Calculated properties

* RbPbYCl6 (P-31c): r2SCAN+rVV10 shifted to the HSE06 gap onset of direct absorption at 1 per μm 5.74 eV, calculated onset above band gap 0.15 eV, onset of direct absorption at 10 per μm 5.74 eV, direct absorption at 589 nm 0.00 per μm, efficiency of an ideal solar cell 0.5 μm thick by direct absorption 0.0 %
* Yb4Ge3O9F6 (Cmcm, No. 63): r2SCAN shifted to the HSE06 gap onset of direct absorption at 1 per μm 4.62 eV, calculated onset above band gap 0.03 eV, onset of direct absorption at 10 per μm 9.37 eV, direct absorption at 589 nm 0.00 per μm, efficiency of an ideal solar cell 0.5 μm thick by direct absorption 0.0 %